Computed values

Within DFT-r2SCAN, HfTi2CN2 (space group P3m1) is found to have a volume of the unit cell (Z = 1) of 62.82 Å³.
CaGa2S4 (space group Cccm) was studied in DFT-r2SCAN, where its volume of the unit cell equals 621.1 Å³ and its number of formula units Z equals 4.
Heusler LuCu2In (space group Fm-3m) was studied in PET-OMAD-S (machine-learned potential), where its volume of the unit cell (16 atoms) equals 271.2 Å³.
Within DFT-PBEsol, Mn5Cu (space group Cmmm) (remark: doubtful) is found to have a volume of the unit cell of 129.9 Å³ and a number of atoms in the cell of 12.